| Compound | Symmetry | Case | Method | Result |
|---|---|---|---|---|
| ZrNBr | Pmmn, #59 | evaluated at temperature T = 300 K | r²SCAN+rVV10 | κL,a 13 W/(m·K); b-axis lattice thermal conductivity 9.2 W/(m·K); lattice thermal conductivity κl in the c direction 0.80 W/(m·K) |
| ordered LiTa0.25Nb0.75O3 | R3, #146 | evaluated at temperature T = 300 K | r2SCAN | κL 3.7 W/(m·K); lattice thermal conductivity without isotope scattering 3.7 W/(m·K); lattice thermal conductivity κL for 100 nm grains 3.0 W/(m·K); lattice thermal diffusivity αL 1.2 mm²/s; constant-volume volumetric heat capacity ρc_v 2.97 MJ/(m³ K); heat-capacity-weighted anharmonic phonon linewidth as a percentage of frequency 2.9 |
| Hf2ZrNi4Bi2Sb2 | I-42m | at 600 K | r2SCAN | κL,a 3.6 W/(m·K); b-axis lattice thermal conductivity 3.6 W/(m·K); lattice thermal conductivity κl in the c direction 3.6 W/(m·K) |
| FeSnSbO6 | P42nm, #102 | evaluated at temperature T = 300 K | r²SCAN+U | κL,a 23 W/(m·K); b-axis lattice thermal conductivity 23 W/(m·K); lattice thermal conductivity κl in the c direction 26 W/(m·K) |
| BaBi2Al4O12 | I4/m, #87 | evaluated at temperature T = 300 K | r2SCAN | κL,a 5.0 W/(m·K); b-axis lattice thermal conductivity 5.0 W/(m·K); lattice thermal conductivity κl in the c direction 6.0 W/(m·K) |
| PbAc3Ga5O14 | P321, #150 | evaluated at temperature T = 600 K | r2SCAN | κL 1.0 W/(m·K); lattice thermal conductivity without isotope scattering 1.0 W/(m·K); lattice thermal conductivity κL for 100 nm grains 0.99 W/(m·K); lattice thermal diffusivity αL 0.38 mm²/s; constant-volume volumetric heat capacity ρc_v 2.71 MJ/(m³ K); heat-capacity-weighted anharmonic phonon linewidth as a percentage of frequency 7.6 |
| MgGa2S4 | R-3m, #166 | evaluated at temperature T = 300 K | r²SCAN+rVV10 | κL,a 23 W/(m·K); b-axis lattice thermal conductivity 23 W/(m·K); lattice thermal conductivity κl in the c direction 3.2 W/(m·K) |
| SrCaZnF6 | P-31c, #163 | evaluated at temperature T = 300 K | r2SCAN | κL,a 2.2 W/(m·K); b-axis lattice thermal conductivity 2.2 W/(m·K); lattice thermal conductivity κl in the c direction 2.2 W/(m·K) |